Calculated properties

* LaY₅Cu₄ in P4/mmm, no. 123, (105) face: r2SCAN meta-GGA workfunction 3.35 eV
* ScPtCd in Cmcm, no. 63, (011) face: r2SCAN meta-GGA workfunction 3.87 eV
* Sc4RuPt3 in P4/mmm, (001) surface, ending in Pt over Sc, Pt, Sc and Pt: r2SCAN meta-GGA workfunction 4.92 eV
* V₃PdCu in I4mm, no. 107, (110) face, 8.5 Å film: DFT (PBEsol) workfunction 4.78 eV
* Ca₂Ir₂O₇ in Fd3̄m, no. 227, (111) face, terminated by 3 O, with CaIr₃ beneath: r2SCAN meta-GGA workfunction 4.01 eV